Computed values

crystal; space group; theory; Re εr at 633 nm wavelength; absorptive part ε2 of the complex permittivity for 633 nm light
Y5In; P4/mmm; r2SCAN; 0.20; 14
RhIr; R-3m; r2SCAN; -29; 39
Pd8As; I4/mmm; r2SCAN; -16; 21
Zr5Si2Sb; I4/mcm; r2SCAN; 5.1; 15
Y6Si2Te3S; C2/m; r2SCAN+rVV10; 4.9; 10
ScW; P4/nmm; r2SCAN; -0.28; 20
Cu2AuZn2; C2/m; r2SCAN; -16; 5.1
ScPtZn2; Fm-3m; r2SCAN; 2.7; 23
BaSrCuSi3; Fmmm; r2SCAN; 8.5; 9.9
Hf3C2S; P6_3/mmc; r2SCAN; 0.44; 16
CoPd2Al3; P4/mmm; r2SCAN; -4.1; 6.1
CaRh6Sb4; P-6m2; r2SCAN; 6.2; 19
CaZnIn5; P4/mmm; r2SCAN; -23; 18
Cu3MnSe4; P-43m; r2SCAN; 5.4; 2.8
TiWIr6; P-6m2; r2SCAN; 21; 33
MoRhCu; Imm2; r2SCAN; 6.4; 30